| Compound | Symmetry | Functional | Energy above the convex hull [meV/atom] | E_coh per atom [eV per atom] | Total DOS at the Fermi energy [per eV per atom] | Bare linear specific-heat coefficient γb [mJ/(mol K²)] | Density ρ [g cm⁻³] | DFT+SOC formation energy [eV per atom] |
|---|---|---|---|---|---|---|---|---|
| YSc2Te4 | #63 | r2SCAN+rVV10 | 57 | 4.73 | 0.54 | 8.89 | 5.66 | -1.466 |